GGA-PBEsol gives Bi3SbS3 (No. 11) ((100) in-plane biaxial strain of -2%) (remark: doubtful: the gap is so narrow that the bands may be inverted) a hole mass (harmonic mean over directions) of 0.299 m_e.
r²SCAN predicts that Hf5ZnBi3 (No. 193) has a volume of 21.5 Å³ per atom.
r2SCAN with HSE06 band edges gives the Cr interstitial in monoclinic hafnium(IV) oxide (No. 14) (in the growth limit that most favours this defect) a formation energy with Fermi level at valence band top (charge 0) of 4.40 eV, a formation energy with Fermi level at valence band top (charge -1) of 9.55 eV and a formation energy with Fermi level at valence band top (charge -2) of 14.97 eV.
GGA-PBEsol gives ordered Ba0.5Ca0.5Al2Se2Te2 (No. 21) (+1.5% [010] uniaxial strain, lateral dimensions fixed) a mean electron mass of 0.40 electron masses.
r2SCAN+U+rVV10 predicts that NiCo2O6 (No. 12) has a bulk modulus of 83 GPa.
r²SCAN gives YZr11 (No. 191) a permittivity at 633 nm (ε1) of -4.0 and a permittivity at 633 nm (ε2) of 25.
HSE predicts that YInSc2Te2 (No. 99) ((001) in-plane biaxial strain of +0.8%) has a volume of 26.7 Å³ per atom.
r2SCAN+rVV10 predicts that Ti3Al(0001) [P6_3/mmc] on a BaCu2O2(100) [I4_1/amd] substrate (remark: this method failed a lab check: work of separation) has a work of separation of 3.01 J/m².